First-principles data

compound; space group; case; method; remark; result; lab value
monoclinic barium lanthanum bismuth oxide Ba₂LaBiO₆; #12; N_O center, Wyckoff position 8j (0.04, 0.26, 0.31); r2SCAN with HSE06 band edges; -; "transition level above valence band (+3/+2) 0.82 eV; transition level below conduction band (+3/+2) 2.68 eV; transition level above valence band (0/-1) 2.05 eV; transition level below conduction band (0/-1) 1.45 eV"; -
tetragonal rubidium zirconium fluoride Rb₂ZrF₅; #123; -; r2SCAN+rVV10; the magnetic order is undecided; "largest atomic moment 0.40 μB; magnetisation 0.07 T"; -
polar orthorhombic ZrO₂; -; -; DFT-r2SCAN; -; "mean linear thermal expansion (200 K) 6.1 ppm/K; mean linear thermal expansion (300 K) 7.6 ppm/K; mean linear thermal expansion (400 K) 8.3 ppm/K; mean linear thermal expansion (500 K) 8.7 ppm/K; mean linear thermal expansion (700 K) 9.1 ppm/K; mean linear thermal expansion (1000 K) 9.3 ppm/K"; ZrO2 (phase not stated): linear thermal expansion coefficient 10 10⁻⁶/K (technical ceramic)
tetragonal Rb₂NaOBr; #123; -; r2SCAN+rVV10; -; distance to the next valence band 0.00 eV; -